PBE+D3 gives eitelite Na2Mg(CO3)2 an isotropic shear modulus of 38.2 GPa, an isotropic Young's modulus of 97.2 GPa, an isotropic Poisson's ratio of 0.272, an elastic constant C11 of 176 GPa, an elastic constant C12 of 46.8 GPa and an elastic constant C13 of 30.9 GPa.